Simulation summary

Formula  Space group  Functional  Result
Ba2CuO2F2  I4/mmm  r2SCAN  elastic stiffness constant C11 166 GPa; elastic stiffness constant C12 69.0 GPa; elastic stiffness constant C13 48.6 GPa; elastic stiffness constant C33 137 GPa; elastic stiffness constant C44 26.0 GPa; elastic stiffness constant C66 58.2 GPa
Sr5Au2O8  I4/mmm  r2SCAN  elastic stiffness constant C11 161 GPa; elastic stiffness constant C12 130 GPa; elastic stiffness constant C13 36.2 GPa; elastic stiffness constant C33 196 GPa; elastic stiffness constant C44 28.9 GPa; elastic stiffness constant C66 83.6 GPa
InAsSe  Pnma  r2SCAN+rVV10  elastic stiffness constant C11 52.8 GPa; elastic stiffness constant C12 14.4 GPa; elastic stiffness constant C13 -0.3 GPa; elastic stiffness constant C22 84.0 GPa; elastic stiffness constant C23 18.0 GPa; elastic stiffness constant C33 33.4 GPa
ScZr3  Imm2  r2SCAN  elastic stiffness constant C11 153 GPa; elastic stiffness constant C12 52.2 GPa; elastic stiffness constant C13 46.6 GPa; elastic stiffness constant C22 153 GPa; elastic stiffness constant C23 51.7 GPa; elastic stiffness constant C33 153 GPa
SnO (tin monoxide)  P2_12_12_1  r2SCAN  elastic stiffness constant C44 21.0 GPa; elastic stiffness constant C55 8.6 GPa; elastic stiffness constant C66 27.9 GPa
TiTa3Ir4  P4/mmm  r2SCAN  elastic stiffness constant C11 473 GPa; elastic stiffness constant C12 158 GPa; elastic stiffness constant C13 214 GPa; elastic stiffness constant C33 454 GPa; elastic stiffness constant C44 127 GPa; elastic stiffness constant C66 61.9 GPa
Ca2LaRuO6  P2_1/c  r2SCAN  elastic stiffness constant C46 4.4 GPa
Bi2NiSbO8  Cmmm  r2SCAN+U  elastic stiffness constant C44 85.2 GPa; elastic stiffness constant C55 54.7 GPa; elastic stiffness constant C66 32.4 GPa
CeMn(AsO4)2  I-4m2  r2SCAN+U  elastic stiffness constant C11 202 GPa; elastic stiffness constant C12 55.5 GPa; elastic stiffness constant C13 97.4 GPa; elastic stiffness constant C33 284 GPa; elastic stiffness constant C44 47.6 GPa; elastic stiffness constant C66 19.1 GPa
AlSnAsO6  P-31c  r2SCAN  elastic stiffness constant C11 430 GPa; elastic stiffness constant C12 149 GPa; elastic stiffness constant C13 140 GPa; elastic stiffness constant C33 345 GPa; elastic stiffness constant C44 145 GPa; elastic stiffness constant C15 19.2 GPa
CaMg4V3O12  Cc  r2SCAN+U  elastic stiffness constant C44 66.9 GPa; elastic stiffness constant C55 65.8 GPa; elastic stiffness constant C66 53.4 GPa; elastic stiffness constant C15 -1.3 GPa; elastic stiffness constant C25 -1.3 GPa; elastic stiffness constant C35 -2.9 GPa
Gd2Ni2In  Cmmm  r2SCAN  elastic stiffness constant C11 113 GPa; elastic stiffness constant C12 68.0 GPa; elastic stiffness constant C13 68.2 GPa; elastic stiffness constant C22 124 GPa; elastic stiffness constant C23 53.3 GPa; elastic stiffness constant C33 112 GPa